At the DFT-r2SCAN level, orthorhombic CuSb2 in Pnnm shows a Fermi-level density of states of 0.42 per eV per atom.

At the DFT-r2SCAN level, tetragonal Pd5Pt4 in I4/mmm shows a formation energy of 0.01 eV atom⁻¹.